crystal  symmetry  functional  remark  result
Rb4Co2F11  I4mm  r2SCAN+U  the magnetic order is undecided  magnetic moment 1.00 μB/formula unit
Fe₆Co₃Pd intermetallic  P4/mmm  r2SCAN meta-GGA  the magnetic order is undecided  net magnetic moment 0.00 μB per formula unit